* tetragonal intermetallic MgW₄Ir₅ (P4/mmm): r2SCAN meta-GGA energy above hull 17 meV/atom, cohesive energy 7.24 eV/atom, states at Fermi level 0.45 per eV per atom, unenhanced Sommerfeld coefficient 10.5 mJ/(mol K²), density 19.17 g/cm³, formation energy with spin-orbit coupling -0.304 eV/atom
* orthorhombic Rb₂BeVS₄ (rubidium beryllium vanadium sulfide) (Fddd): r2SCAN+rVV10 energy above hull 56 meV/atom, cohesive energy 4.15 eV/atom, states at Fermi level 0.33 per eV per atom, unenhanced Sommerfeld coefficient 6.16 mJ/(mol K²), density 2.89 g/cm³